Crystal & Symmetry & Theory & Result \\
\hline
AuF$_{2}$Sb & C2 & r2SCAN+rVV10 & unit-cell volume 2491 Å³; number of formula units Z 36; volume per atom 17.30 Å³ \\
BTe & P$\bar{3}$m1 & PET-MAD-S 1.6+D3(BJ) (machine-learned potential) & unit-cell volume 81.69 Å³; number of atoms in the cell 4 \\
CuGeNiO$_{4}$ & Imma & r2SCAN+U & unit-cell volume (Z = 4) 286.7 Å³ \\
BeIrSi & Pnma & r2SCAN meta-GGA & unit-cell volume (12 atoms) 143.6 Å³ \\
wurtzite GaN & P63mc & PBE+D3(BJ) & unit-cell volume 46.11 Å³; number of formula units Z 2; volume per atom 11.53 Å³ \\
Bi$_{2}$STe$_{2}$ & R3m & DFT-LDA & unit-cell volume (hexagonal axes, Z = 3) 447.1 Å³ \\
NSb$_{2}$Ti$_{6}$ & P$\bar{3}$m1 & r2SCAN meta-GGA & unit-cell volume 143.7 Å³; number of atoms in the cell 9 \\
AlInLi$_{2}$S$_{2}$Se$_{2}$ & P1 & DFT (PBEsol) & unit-cell volume (8 atoms) 180.6 Å³ \\
SSe$_{2}$TeZn$_{4}$ & Pm & DFT (PBEsol) & unit-cell volume (8 atoms) 182.6 Å³ \\
Co$_{2}$P & Fm$\bar{3}$m & DFT (PBE) & unit-cell volume (Z = 4) 136.9 Å³ \\
CeP$_{4}$Rh$_{4}$Y$_{3}$ & C2 & r2SCAN meta-GGA & unit-cell volume (24 atoms) 447.3 Å³; volume per atom 18.64 Å³ \\
Sb$_{4}$Te$_{3}$ & R$\bar{3}$m & PET-OMat-S (machine-learned potential) & unit-cell volume (hexagonal axes, 21 atoms) 706.7 Å³; volume per atom 33.65 Å³ \\
Bi$_{2}$LiO$_{6}$Sb & R3 & r2SCAN+rVV10 & unit-cell volume (hexagonal axes) 388.2 Å³; number of atoms in the cell 30; volume per atom 12.94 Å³ \\
GaIrSe$_{3}$ & R3m & r2SCAN+rVV10 & unit-cell volume (hexagonal axes) 328.5 Å³; number of atoms in the cell 15 \\
C$_{2}$FeMnO$_{6}$ & R$\bar{3}$ & DFT (PBE) & unit-cell volume (hexagonal axes) 306.5 Å³; number of atoms in the cell 30; volume per atom 10.22 Å³ \\
YMnB4 (yttrium manganese boride) & Pbam, #55 & DFT (PBE) & unit-cell volume (Z = 4) 229.7 Å³ \\